* HfTaV2Ge2 [P4mm, #99]: HSE06 mean density of states in a window of roughly ±0.2 eV centred on EF 0.263 states/eV per atom
* AuF [P21/m, #11], hole carriers: HSE06 + spin-orbit coupling thermopower S with 1e+18 carriers/cm³ at 900 K 110 μV/K, thermopower S with 1e+19 carriers/cm³ at 900 K 124 μV/K, thermopower S with 1e+20 carriers/cm³ at 900 K 141 μV/K